When the 99Ru Mössbauer spectrum of Hf2MnRu (space group P4/mmm) is calculated with DFT (r2SCAN), the δ_IS (Ru, rel. to Ru metal) is -0.03 mm/s, the Mössbauer quadrupole coupling of ruthenium is 0.09 mm/s, the main component V_zz of the EFG tensor at Ru is 1.14 ×10²¹ V/m² and the EFG asymmetry (Ru) is 0.00.